Calculated properties

formula	space group	functional	magnetic moment [Bohr magnetons per atom]
Cs2OsH7	C2/c, monoclinic	r2SCAN meta-GGA	0.00